DFT results

- InCuPd [I4mm]: r²SCAN bulk modulus 134 GPa
- V4CrFe [C2/m]: r²SCAN bulk modulus 138 GPa
- L12 trinickel silicide: r²SCAN0 bulk modulus 271 GPa
- IrPTe [Pmn2$_{1}$]: GGA-PBEsol bulk modulus 164 GPa
- Al$_{8}$Co$_{2}$Yb [Pbam]: r²SCAN bulk modulus 109 GPa
- AlTh$_{2}$ [I4/mcm]: r²SCAN bulk modulus 70 GPa
- RhRuMnHf [F$\bar{4}$3m]: PET-OMat-S (machine-learned potential) bulk modulus 173 GPa
- MoHfTa$_{2}$P$_{4}$ [Pmm2]: MACE-MPA-0 (machine-learned potential) bulk modulus 180 GPa
- Nb$_{7}$Ba$_{2}$O$_{10}$ [I4/mmm]: r²SCAN bulk modulus 182 GPa
- BaNaBO$_{3}$ [C2/m]: r²SCAN bulk modulus 73 GPa
- yttrium monoxide [R$\bar{3}$m]: r²SCAN+rVV10 bulk modulus 115 GPa
- Y6PtTe3Se2 [C2/m]: r²SCAN+rVV10 bulk modulus 68 GPa
- Ca4AsBr5 [#65]: r²SCAN bulk modulus 31 GPa
- LaRuSi2 [P21/m]: r²SCAN bulk modulus 125 GPa
- Zn$_{2}$Rh$_{3}$ [P4/mmm]: r²SCAN bulk modulus 210 GPa
- CaSr$_{4}$Se$_{5}$ [I4/mmm]: r²SCAN+rVV10 bulk modulus 48 GPa
- Ga$_{2}$In$_{2}$AsSb$_{3}$ [R$\bar{3}$m]: SevenNet-0 (machine-learned potential) bulk modulus 50 GPa
- IrRu$_{5}$CrTi [Amm2]: PET-OMat-S (machine-learned potential) bulk modulus 247 GPa
- Ga$_{6}$Pt$_{4}$Y [P$\bar{6}$m2]: r²SCAN bulk modulus 147 GPa
- LaOs2Al2B [P4/mmm]: PET-OMat-S (machine-learned potential) bulk modulus 144 GPa
- YScAs2 [R-3m]: r²SCAN bulk modulus 86 GPa
- GaHg$_{2}$AgS$_{4}$ [Pmn2$_{1}$]: r²SCAN+rVV10 bulk modulus 64 GPa
- Na$_{4}$Al$_{3}$Si$_{3}$O$_{13}$H [R3c]: r²SCAN+rVV10 bulk modulus 59 GPa
- WHfAl$_{6}$La$_{4}$Sr$_{4}$O$_{24}$ [C2/m]: r²SCAN bulk modulus 189 GPa